{"compound": "Cu3AsP", "space_group": "Cmcm", "method": "r²SCAN+rVV10", "unit cell volume (Z = 4) [Å³]": 300.6}
{"compound": "SnSi4Ge2C3", "space_group": "Cm", "method": "HISS", "unit cell volume (20 atoms) [Å³]": 296.4, "volume per atom [Å³]": 14.82}
{"compound": "La4NiCo3O12", "space_group": "P-1", "method": "r²SCAN+U", "unit cell volume (20 atoms) [Å³]": 230.0}
{"compound": "Lu2MnNi3Ge4", "space_group": "C222", "method": "SevenNet-0 (machine-learned potential)", "unit cell volume (Z = 2) [Å³]": 318.1}
{"compound": "CsPb2BrF4", "space_group": "P4/mmm", "method": "r²SCAN+rVV10", "unit cell volume (Z = 1) [Å³]": 176.2}
{"compound": "Pb2SnHgTe4", "space_group": "I4/mmm", "method": "MACE-MPA-0 (machine-learned potential)", "unit cell volume (32 atoms) [Å³]": 1066}
{"compound": "SrFCl", "space_group": "P6_3/mmc", "method": "revPBE", "unit cell volume (6 atoms) [Å³]": 135.1}
{"compound": "Ni5Be4P", "space_group": "C2/m", "method": "r²SCAN", "unit cell volume (20 atoms) [Å³]": 182.2}
{"compound": "Sc2OsPb", "space_group": "P4/mmm", "method": "r²SCAN", "unit cell volume (4 atoms) [Å³]": 83.04, "volume per atom [Å³]": 20.76}
{"compound": "Co2Pd5PbSeS", "space_group": "I4mm", "method": "r²SCAN", "unit cell volume [Å³]": 311.6, "number of formula units Z": 2, "volume per atom [Å³]": 15.58}
{"compound": "PSI3", "space_group": "P2_1/m", "method": "optB86b-vdW", "unit cell volume (Z = 2) [Å³]": 391.7}
{"compound": "Ag4InBi", "space_group": "F-43m", "method": "WC", "unit cell volume [Å³]": 485.5, "number of atoms in the cell": 24}